{"formula": "TiTaSn", "sg": "I4/mmm, #139", "xc": "r2SCAN", "DOS at EF [per eV per atom]": 0.51}
{"formula": "Sr2UO2N2", "sg": "I4/mmm, #139", "xc": "r²SCAN shifted to the HSE06 gap+SOC", "n∞": 2.37, "electronic dielectric constant": 5.63, "refractive index at 589 nm": 2.63, "optical birefringence (λ → ∞)": 0.359, "optical anisotropy Δn (589 nm)": 0.618, "threshold energy for direct absorption of 1 per micrometer [eV]": 2.03}
{"formula": "CuAgGa2S2Se2", "sg": "P1", "xc": "r2SCAN", "theoretical density [g/cm^3]": 5.125, "average nearest-neighbor distance ⟨dNN⟩ [Å]": 2.351, "lattice parameter a [Å]": 5.643, "unit cell dimension b [Å]": 5.648, "c [Å]": 6.685, "average distance from the Ga site to its 4 nearest neighbors [Å]": 2.363}
{"formula": "L12 Sc3In", "xc": "r2SCAN", "log-log slope of magnetic moment versus volume": 0.14, "bulk modulus [GPa]": 65.6}
{"formula": "Ba3Mg2Cu2P4", "sg": "P-3m1", "xc": "GW (G0W0 from r²SCAN)", "computed energy band gap [eV]": 0.53}
{"formula": "Ta4WC5(1 1 0)", "sg": "I4/mmm, #139", "case": "8.8 Å film", "xc": "MS0", "E_vac − EF [eV]": 3.61}
{"formula": "Mg5Pd4Ga", "sg": "P4/mmm", "xc": "r2SCAN", "Pd 4d contribution to N(EF) in states per eV per Pd atom": 0.16, "Ga 4s contribution to N(EF) in states per eV per Ga atom": 0.12, "Ga 4p contribution to N(EF) in states per eV per Ga atom": 0.45}
{"formula": "CaZrFe4Si4", "sg": "P4/mmm, #123", "xc": "r2SCAN", "log-log slope of magnetic moment versus volume": 0.90, "bulk modulus [GPa]": 124}
{"formula": "Cu3Ag", "sg": "R-3m, #166", "xc": "r2SCAN", "unscreened Drude ħω_p [eV]": 8.81, "minimum unscreened plasma energy over polarizations [eV]": 8.50, "−Re(ε)/Im(ε) at a wavelength of 633 nm": 1.7, "opaque-surface solar absorptance α_sol [%]": 18, "VLT (10 nm film) [%]": 44, "width of the photon-energy range with hyperbolic dispersion [eV]": 0.00}
{"formula": "Ni2RuRh2", "sg": "P-3m1, #164", "xc": "r2SCAN", "⟨q_Bader⟩(Ni) [e]": 0.07, "⟨q_Bader⟩(Ru) [e]": 0.14, "⟨q_Bader⟩(Rh) [e]": -0.13}
{"formula": "Mg2IrSi2", "sg": "P4/mbm", "case": "neutral Si vacancy, 40-atom cell, from the pure elements", "xc": "PBEsol", "formation energy [eV]": 2.66}
{"formula": "In2SnBi2", "sg": "C2/m, #12", "xc": "r²SCAN+rVV10", "ρλ along the worst axis [×10⁻¹⁶ Ω m²]": 10.4}